First-principles data

Calculations on monoclinic Tl3TeBr in C2/m (in the unit cell of Tl3TeCl) with rVV10 yield a softest optical mode frequency at q = 0 (negative if unstable) of 15.15 cm^-1. With r²SCAN, we obtain for YGa4 in P21/m a ΔE_f of -0.48 eV atom⁻¹. Calculations on monoclinic SrYScTe4 in P2/m (T = 300 K) with r²SCAN+rVV10 yield a 3rd-order/2nd-order force ratio in percent for thermal displacements with classical statistics of 19, a % of heat-carrying phonon scattering from 4ph processes of 6 and a wave-like tunneling share of κ_L in percent of 3. Calculations on TiWSn2 in P4/n with r²SCAN yield a largest site-resolved magnetic moment of 0.65 μ_B, a J_s of 0.00 T and an absolute DOS spin polarization at E_F of 0.00 %. Calculations on triclinic KNa2Sc2TiSe6 in P-1 with r²SCAN yield an average volume per atom of 23.4 Å³ per atom. Calculations on Tl2ZnBr4 in P21/m with r²SCAN+rVV10 yield an average Tl Bader charge of 0.72 e, an average Zn Bader charge of 1.00 e and an average Br Bader charge of -0.61 e. With r²SCANh, we obtain for Ag4Ga3Rh(SO4)8 in C2/m a ΔE_f of -1.39 eV atom⁻¹. With r²SCAN, we obtain for monoclinic Li2PtO3 in C2/m a c_v at 298 K of 0.443 kJ/(kg K). With r²SCAN+rVV10, we obtain for orthorhombic TlGdAgTe3 in Cmcm a net magnetization of 0.00 μB/atom. With r²SCAN with HSE06 band edges, we obtain for a germanium-on-boron substitution in zinc blende BP in F-43m (in the growth limit that most favours this defect) (remark: further charges may be stable) a formation energy in the +1 charge state with the Fermi level at the valence band maximum of 0.86 eV and a formation energy in the 0 charge state with the Fermi level at the valence band maximum of 2.77 eV. Calculations on triclinic BaSrYWO6 in P-1 with r²SCAN+U yield a Néel point of 11 K, a T_ord (mean field) of 18 K, a Weiss constant θ of 10 K, a bandwidth of the spin-wave dispersion of 15 meV, a maximum spin-wave velocity of 3.7 km s⁻¹ and a slowest spin-wave velocity v_sw of 0.53 km s⁻¹. With r²SCAN+DMFT at 600 K with a fixed double counting, paramagnetic, with an assumed rate for phonons, we obtain for trigonal MnCoGa in P-3m1 (double counting: fixed, bands: r2scan, kelvin: 600) a DMFT resistivity at 600 K of 180 μΩ cm and a DMFT Seebeck coefficient at 600 K of -8.2 μV/K. With r²SCAN, we obtain for Y4PNS2 in P2/m a Re ε_r at 633 nm wavelength of -0.19 and an imaginary relative permittivity (2nk) at 633 nm of 3.1. Calculations on tetragonal MoCr2Ni9 in P4/mmm with r²SCAN yield a Mo 4d PDOS at E_F (states/eV/Mo atom) of 1.29, a Cr 3d PDOS at E_F (states/eV/Cr atom) of 1.23 and a Ni 3d PDOS at E_F (states/eV/Ni atom) of 0.65. Calculations on cubic ScTiAl4 in F-43m with r²SCAN yield a net magnetization of 0.15 μB/atom. Calculations on monoclinic KGaH3BP2O10 in C2/c with r²SCAN yield an E(VB) − E(VB−1) of 0.00 eV. Calculations on 1L antimony telluride on a 1T-TaSe2 electrode with r²SCAN+rVV10 with HSE06 band edges (remark: this method failed a lab check: a barrier's change between two contacts, against spectra) yield an E_c − E_F at the interface of 0.417 eV and an E_F − E_v at the interface of 0.317 eV. With r²SCAN, we obtain for rhombohedral CaIr(BO3)2 in R-3 a bulk/shear modulus ratio of 2.58, a v_l of 6.26 km s⁻¹, a transverse wave speed c_T of 3.16 km s⁻¹, a mean sound speed of 3.55 km s⁻¹, a Debye temperature θ_D of 481 K and an amorphous limit of the lattice thermal conductivity of 1.5 W/m·K. Calculations on the (001) surface of HgP2 in P43212 (9.8 Å film) with vdW-DF yield a computed lowest direct bandgap of 1.640 eV. Calculations on orthorhombic LaCo2Cu in Pmmn with r²SCAN yield a net magnetization of 0.00 μB/atom. With r²SCAN+rVV10 with HSE06 band edges, we obtain for Dy on Sr's site in Sr3In2P4 in Pnnm (site 2a at 0 0 0, in the growth that favours it most) a defect formation energy E^f for a mid-gap Fermi level of 0.44 eV. Calculations on a (10-1)-oriented monoclinic Zr6N5 surface in C2/m with r²SCAN yield a surface energy per unit area of 1.60 J/m2. With r²SCAN, we obtain for monoclinic V2WPt8 in C2/m a modulus of rigidity of 112 GPa, a Young's modulus of 294 GPa, a Poisson's ratio σ of 0.31, a theoretical density of 18.7 g/cc, an incompressibility K of 260 GPa and a universal anisotropy factor A_U of 0.45. With r²SCAN, we obtain for rhombohedral GdCuO2 in R-3m (T = 300 K) a 3rd-order/2nd-order force ratio in percent for thermal displacements with classical statistics of 20, a % of heat-carrying phonon scattering from 4ph processes of 17 and a wave-like tunneling share of κ_L in percent of 1. Calculations on C9H11ClFNPd in P-1 with r²SCAN+rVV10 yield a nitrogen 2p occupation number per atom of 3.1, an occupied N 2p band centre relative to the VBM of -5.41 eV, a hydrogen 1s occupation number per atom of 0.7, an occupied H 1s band centre relative to the VBM of -5.76 eV, a palladium 4d occupation number per atom of 8.9 and an occupied Pd 4d band centre relative to the VBM of -1.47 eV. With r²SCAN, we obtain for tetragonal BaAu4In2 in I4/mmm an In NQCC (absolute value) of 14.4 MHz and a max. NQR freq. (In) of 2.40 MHz. With r²SCAN+rVV10 with HSE06 band edges, we obtain for P63/mmc Tl(0001) on P63/m Si3N4(10-10), fit 2 (remark: this method failed a lab check: a barrier's change between two metals on one substrate) an E_c − E_F at the interface of 4.11 eV and an E_F − E_v at the interface of 1.68 eV. With r²SCAN, we obtain for MgTiN2 in R-3m a minimum swap energy ΔE_swap over pairs of unlike atoms of 0.51 eV. With PET-MAD-S 1.6+D3(BJ) (machine-learned potential), we obtain for monoclinic CHN5O3 in Cc (-2.4% axial strain in the [001] direction) an elastic strain energy of 0.292 meV/atom and an applied uniaxial stress (σ > 0 for tension) of -0.359 GPa. With HSE06 with spin–orbit coupling, we obtain for the Ga0.375In0.625P/In0.375Al0.625As0.6875P0.3125 heterojunction on a (001) InP substrate a conduction band offset (In0.375Al0.625As0.6875P0.3125 relative to Ga0.375In0.625P) of 0.380 eV, a valence band offset (Ga0.375In0.625P relative to In0.375Al0.625As0.6875P0.3125) of 0.046 eV, a computed E_g(Ga0.375In0.625P) of 1.334 eV and a computed E_g(In0.375Al0.625As0.6875P0.3125) of 1.760 eV. Calculations on a neutral missing manganese atom in cubic Mn3Co20B6 in Fm-3m (lattice site 4a (0 0 0), μ_Mn at the Mn-rich limit) with r²SCAN yield a defect formation energy of 1.47 eV. Calculations on cubic PtGeS in P2_13 with r²SCAN yield a net magnetization of 0.00 μB/atom.